## AgAlTe2 (I-42d)
a model fitted to full electron-phonon transport (PBEsol, on bands fitted to HSE06's, with spin-orbit coupling) results
optimal orientation-averaged p-type S²σ from a model fitted to full e-ph matrix elements: 10 μW/(cm K²)
optimal orientation-averaged n-type S²σ from a model fitted to full e-ph matrix elements: 10 μW/(cm K²)

## CuAlTeS (I212121)
DFT-r2SCAN results
Cu RMS displacement per axis at 0 K: 0.055 angstrom
Al RMS displacement per axis at 0 K: 0.053 angstrom
Te RMS displacement per axis at 0 K: 0.038 angstrom
S RMS displacement per axis at 0 K: 0.051 angstrom

## Hf2Ti3TaN6 (C2/m)
DFT-r2SCAN results
average Bader charge of Hf: 2.10 e
average Bader charge of Ti: 1.78 e
average Bader charge of Ta: 1.95 e
average Bader charge of N: -1.92 e

## Ca2YWO6 (P2_1/c)
r²SCAN+U shifted to the HSE06 gap results
calculated absorption onset energy minus bandgap: 0.60 eV
threshold energy for direct absorption of 10 per micrometer: 1.88 eV
α_dir(589 nm): 1.3 per μm
ideal solar conversion efficiency of a 0.5 micron thick PV cell without phonon-assisted absorption: 9.0 %